Calculated properties

When RuNi (P4/mmm) is calculated with DFT-r2SCAN, the unit cell volume is 24.16 Å³ and the number of atoms in the cell is 2.
When SrCaRe2Bi4 (P4mm) is calculated with DFT-PBE, the unit cell volume (8 atoms) is 217.4 Å³ and the volume per atom is 27.17 Å³.
We ran DFT-r2SCAN on Nb2Pd9Al (P4/mmm) and found that its unit cell volume is 180.5 Å³ and its number of formula units Z is 1.
When PbHg2Zn2Se5 (R3m) is calculated with DFT (LDA), the unit cell volume (hexagonal axes) is 824.8 Å³ and the number of formula units Z is 3.